TaGe (space group P63/mmc)
functional: LDA
volume of the conventional unit cell: 84.81 Å³
number of atoms in the cell: 4
volume per atom: 21.20 Å³

Sn5CdTeSe5 (space group Cm)
functional: PET-MAD-S 1.6 (machine-learned potential)
volume of the conventional unit cell: 675.4 Å³
number of formula units Z: 2
volume per atom: 28.14 Å³